Zn9Ag2Pd (#2) by DFT (r2SCAN) => mean net atomic charge of Pd from Bader analysis -0.60 e, mean net atomic charge of Ag from Bader analysis -0.34 e, mean net atomic charge of Zn from Bader analysis 0.14 e
rock-salt SnTe (#225), -1% (111) biaxial strain by PBEsol+SOC (remark: without LO-TO splitting) => highest-frequency Γ mode without LO–TO splitting 36 cm⁻¹; vs measured: unstrained SnTe (rock salt, Fm-3m): zone-centre TO phonon 3.2 meV (4 K)
Ti2PbCaO6 (#38) by DFT (r2SCAN) => O 2p electron count per atom (filled states) 5.0, O 2p-band center vs. VBM (occupied states) -2.48 eV
VSn2RbBr8 (#2) by r2SCAN+U+rVV10 => Curie temp. 2.1 K, mean-field transition temperature TMF 3.0 K, Weiss temperature θW 3.0 K, magnon bandwidth W 1.6 meV, Dsw 6.3 meV Å², micromagnetic exchange stiffness 0.01 pJ/m
Tb3AsSe3 (#214) by r2SCAN+rVV10 => energy relative to competing phases 16 meV atom⁻¹
ZnIr3RhB3 (#47) by DFT (r2SCAN) => DOS at EF 0.29 per eV per atom
AuAg32Li7F40 (#1) by DFT (r2SCAN) => net spin moment 0.00 μ_B/atom
LiRbCsSb (#11) by DFT (PBEsol) => me* 0.17 mₑ